Calculated properties

[r2SCAN meta-GGA] Sc2Cm4O9 (space group No. 12): D_calc = 9.69 g/cm³, energy relative to competing phases = 46 meV/atom, cohesive energy (E_coh) = 6.84 eV per atom
[r2SCAN meta-GGA] AgO3Rh (space group No. 167): D_calc = 7.71 g/cm³, cohesive energy (E_coh) = 3.80 eV per atom, D(E_F) = 0.656 per eV per atom